We ran r2SCAN on tetragonal Ge₂Zn₃As₂O₂ (space group I4/mmm) and found that its electronic density of states near the Fermi level (within about 0.2 eV) is 0.060 states/eV per atom.

When GaInO₃ II (+1.6% [0001] uniaxial strain) is calculated with PBEsol, the frequency of the lowest Γ-point optical mode (negative values denote imaginary frequencies) is 81.82 cm⁻¹, the isotropic average of the lattice thermal conductivity tensor at 300 K is 20.73 W/(m·K), the lattice thermal conductivity κ_L along c at 300 K is 17.71 W/(m·K) and the average lattice thermal conductivity of the isotopically pure crystal at 300 K is 20.82 W/(m·K).

We ran r2SCAN on rhombohedral ZnSi₄P₄Br₂ (space group R3̄m) and found that its calculated density is 3.07 g/cm3, its ΔE vs. competing phases is 44 meV per atom and its E_coh is 3.68 eV/atom.

We ran r²SCAN+rVV10 on monoclinic AgSbBr₄ (space group P2/c) and found that its calculated density is 4.95 g/cm3, its ΔE vs. competing phases is 32 meV per atom and its E_coh is 2.54 eV/atom.

When Cs3NiO2(O2)2 (space group P-1) is calculated with r²SCAN+U, the calculated density is 4.03 g/cm3 and the ΔE vs. competing phases is 16 meV per atom.

When Si (Fd-3m) is measured, the bulk modulus is 98.8 GPa (isothermal). When β-tin silicon is calculated with PBEsol, the bulk modulus B_0 is 116 GPa.

When rhombohedral In₄Pt₅Th₂ (space group R3m) is calculated with r2SCAN (remark: metallic, and in good metals electrons carry most of the heat), the Debye velocity v_D is 1.92 km s⁻¹, the fastest elastic wave speed in any crystal direction is 3.77 km s⁻¹, the minimum acoustic velocity v_min over all propagation directions is 1.64 km s⁻¹, the acoustic impedance Z (polycrystal) is 48.9 MRayl and the minimum lattice thermal conductivity at 300 K (Cahill model) is 0.49 W/(m·K).

We ran r2SCAN on rhombohedral barium orthoborate (space group R3̄c) and found that its calculated density is 4.98 g/cm3, its ΔE vs. competing phases is 7 meV per atom and its E_coh is 6.25 eV/atom.

When cubic Cr₂MgTe₄ (space group Fd3̄m) is calculated with r2SCAN, the net spin moment is 0.86 Bohr magnetons per atom.

When tetragonal SnGeO₄ (space group I4₁/a) is calculated with PET-OMAD-S (machine-learned potential) (remark: without LO-TO splitting), the highest optical phonon frequency at Γ is 762 cm⁻¹.

Experimentally, CoO2H (R-3m) has a density of 4.931 g/cm³ (heterogenite, calculated from X-ray cell). When CoO2H (space group R-3m) is calculated with r²SCAN+U, the calculated density is 5.03 g/cm3.

When tetragonal Mg₂SrN₂ (space group P4mm) (-1.5% [100] uniaxial strain) is calculated with B3LYP, the theoretical minimum direct band gap is 2.897 eV.

When triclinic Ni₂NaTeO₆ (space group P1) is calculated with r²SCAN+rVV10, the maximum local moment m_max is 1.61 μ_B, the net magnetization is 0.00 T and the energy advantage of parallel spin alignment over the best alternative arrangement is -7 meV per magnetic atom.

When zinc-blende cobalt(II) oxide (double counting: following, kelvin: 600) is calculated with PBEsol+DMFT at 600 K, the magnetic-ion contribution to the states at the poorer edge of the DMFT gap (0 if there is no gap or a wide band sets it) is 0.0 % and the mean long-time local moment on cobalt in dynamical mean-field theory is 2.8 μ_B.

We ran r²SCAN+rVV10 on orthorhombic Hg₂AgTe₂I (space group Imm2) and found that its E_f is -0.19 eV/atom.

We ran PBEsol on rhombohedral SnGa₂CaO₆ (space group R3̄) (at 3 GPa) and found that its ε_s is 10.5.

When trigonal Ge₃As₂ (space group P3̄m1) is calculated with r2SCAN, the theoretical direct gap E_g^dir is 0.30 eV.

We ran LDA on tetragonal Al₃Co (space group P4/mmm) and found that its electronic density of states near the Fermi level (within about 0.2 eV) is 0.428 states/eV per atom, its average electron speed at the Fermi level is 5.860 10⁵ m/s, its Hill-averaged shear modulus G_H is 27.08 GPa, its Hill-averaged Young's modulus is 75.28 GPa, its c11 is 233.0 GPa and its c12 is 73.69 GPa.

We ran r2SCAN on tetragonal Cu₂Sr (space group I4₁/amd) and found that its calculated density is 5.40 g/cm3, its ΔE vs. competing phases is 36 meV per atom, its E_coh is 3.23 eV/atom and its D(E_F) is 0.41 per eV per atom.

We ran PBEsol on Li3As (space group P63/mmc) and found that its elastic-constant Debye temperature T_D is 460.5 K.

We ran LDA on rhombohedral VMoHfC₂ (space group R3m) and found that its electronic density of states near the Fermi level (within about 0.2 eV) is 0.317 states/eV per atom.

When LiCa2GdS4 (space group I4/mmm) is calculated with r2SCAN, the net spin moment is 0.00 Bohr magnetons per atom.

We ran r2SCAN on NdZnAsO (space group P4/nmm) (remark: 4f moments left out) and found that its net spin moment is 0.00 Bohr magnetons per atom.

When BiZnO2I (space group P4mm) is calculated with r²SCAN+rVV10, the net spin moment is 0.00 Bohr magnetons per atom.